| Formula | Space group | Case | Theory | κ_lat [W/(m K)] | κ_lat without phonon-isotope scattering [W/(m K)] | κ_lat (grain size 100 nm) [W/(m K)] | Lattice thermal diffusivity [mm²/s] | Volumetric heat capacity at constant volume [MJ/(m³ K)] | Mode-heat-capacity-weighted average anharmonic linewidth as a percentage of frequency |
|---|---|---|---|---|---|---|---|---|---|
| Si5O25P6 | R-3 | temperature: 600 K | r2SCAN | 4.6 | 4.6 | 3.5 | 1.6 | 2.85 | 2.4 |
| 12R-FeNaCs2F6 | - | temperature: 300 K | r2SCAN+U | 1.1 | 1.1 | 0.91 | 0.50 | 2.15 | 5.7 |